First-principles data

GeSbTeSe glass (atomic ratio Ge:Sb:Te:Se = 31:37:27:5) | r2SCAN+rVV10 (remark: a learned potential made the glass) | density (d): 5.708 g/cm³ | Young's modulus (Y): 31.478 GPa | mean coordination number ⟨r⟩: 3.087 | average bond length: 2.729 angstrom | formation energy E_f: 0.076 eV/atom